First-principles data

Compound; Symmetry; System; Functional; Remark; Result
NdRh₂B₂C; I4/mmm; (112) slab, outermost layer B, subsurface NdRh₂C; r²SCAN; -; tensile surface stress averaged over directions 1.4 N/m
Ba₂NdV₃O₁₁; P2₁/c; -; HSE06; -; formation energy -2.97 eV per atom
Ba₈Rh₃Ag; R3̄m; neutral Rh vacancy, 24-atom supercell; r²SCAN; -; density of states within about 0.4 eV of the Fermi level 0.673 states/eV per atom
BaZn₂O₃; Immm; -; r²SCAN; -; "electron mass (along c) 0.31 m_e; electron mass (along a) 0.32 m_e; electron mass (along b) 0.38 m_e"
zinc-blende SiGe; -; interstitial O atom, chemically ordered alloy; HSE06; -; net spin moment (charge 0) 0 μB
non-crystalline indium-germanium-tellurium (20 at.% In, 17 at.% Ge and 63 at.% Te); -; -; r2SCAN with HSE06's shift; a learned potential made the glass; refractive index at 1550 nm 4.156
Ca₂AgAuBi₂; Pm; -; r2SCAN+rVV10; -; resistivity times mean free path along worst axis 413 ×10⁻¹⁶ Ω m²
BiGa2S4; P4/nnc; F on S's site, in the growth that favours it most; r2SCAN with HSE06 band edges; further charges may be stable; formation energy with Fermi level in mid gap 0.94 eV